DFT results

## Nb6CuPb [Pm-3]
r2SCAN+SOC results
remark: doubtful: it includes the strain energy of another functional's geometry
formation energy referenced to the Pm3̄n phases of Nb₃Cu and Nb₃Pb: 62.04 meV atom⁻¹